Task: estimate the PBEsol+DMFT result for NiPd2 intermetallic (space group #12) (at 16 GPa).
Answer: electronic heat capacity coefficient γ 35.40 mJ/(mol K²)

Task: estimate the r²SCAN result for Ni8Si2P (space group #12).
Answer: energy above hull 40 meV/atom, cohesive energy 4.98 eV/atom, states at Fermi level 0.37 per eV per atom, unenhanced Sommerfeld coefficient 9.6 mJ/(mol K²) and density 7.77 g/cm³

Q: What does r²SCAN give for TaCr intermetallic (space group #194)?
A: The energy above hull is 104 meV/atom, the cohesive energy is 5.62 eV/atom, the states at Fermi level is 0.61 per eV per atom, the unenhanced Sommerfeld coefficient is 2.86 mJ/(mol K²), the density is 12.89 g/cm³ and the formation energy with spin-orbit coupling is 0.091 eV/atom.

Task: estimate the r²SCAN result for MgFeRu4Ga2 intermetallic (space group #123).
Answer: energy above hull 45 meV/atom, cohesive energy 4.84 eV/atom, states at Fermi level 0.78 per eV per atom, unenhanced Sommerfeld coefficient 14.80 mJ/(mol K²) and density 9.56 g/cm³

Task: estimate the r²SCAN result for Li8HgGa2 intermetallic (space group #166).
Answer: energy above hull 10 meV/atom, cohesive energy 1.98 eV/atom, states at Fermi level 0.35 per eV per atom, unenhanced Sommerfeld coefficient 9.0 mJ/(mol K²), density 3.68 g/cm³ and formation energy with spin-orbit coupling -0.287 eV/atom

Q: What does PBEsol+DMFT give for VIr3 (space group Pm-3m)?
A: The electronic heat capacity coefficient γ is 5.276 mJ/(mol K²).

Q: What does GGA-PBEsol give for magnesium hafnate (MgHfO3) (space group #161)?
A: The lowest optical phonon at the zone centre (negative if imaginary) is 158.0 cm⁻¹, the mean linear thermal expansion coefficient at 300 K is 7.185 10⁻⁶/K, the mean Grüneisen parameter at 300 K is 1.304, the heat capacity at constant pressure at 300 K is 96.10 J/(mol K) and the entropy at 298.15 K is 88.80 J/(mol K).

Q: What does r2SCAN, quasi-harmonic to first order, at constant pressure, with the electrons' part, if any give for BaMg2O3 (barium magnesium oxide) (space group #71)?
A: The heat capacity at constant pressure at 300 K by r2SCAN is 122.4 J/(mol K).

Task: estimate the r2SCAN+rVV10 result for HgAs2 (space group I4122).
Answer: energy above hull 37 meV/atom, cohesive energy 2.25 eV/atom, states at Fermi level 0.11 per eV per atom, unenhanced Sommerfeld coefficient 0.78 mJ/(mol K²), density 7.66 g/cm³ and formation energy with spin-orbit coupling 0.026 eV/atom

Q: What does r²SCAN give for SrMgSi2 (strontium magnesium silicide) (space group #62)?
A: The energy above hull is 0.0 meV/atom, the cohesive energy is 3.62 eV/atom, the states at Fermi level is 0.13 per eV per atom, the unenhanced Sommerfeld coefficient is 1.20 mJ/(mol K²) and the density is 3.07 g/cm³.

Task: estimate the r²SCAN result for Sr2Ni2Ir intermetallic (space group #15).
Answer: energy above hull 68 meV/atom, cohesive energy 4.11 eV/atom, states at Fermi level 0.51 per eV per atom, unenhanced Sommerfeld coefficient 6.05 mJ/(mol K²), density 7.34 g/cm³ and formation energy with spin-orbit coupling -0.101 eV/atom

Q: What does r²SCAN give for STAS (Sr3Al3TaSi2O14)?
A: The isochoric heat capacity (50 K) is 64 J/(mol K), the isochoric heat capacity (100 K) is 166 J/(mol K), the isochoric heat capacity (200 K) is 310 J/(mol K), the isochoric heat capacity (298 K) is 398 J/(mol K), the isochoric heat capacity (600 K) is 511 J/(mol K) and the isochoric heat capacity (1000 K) is 550 J/(mol K).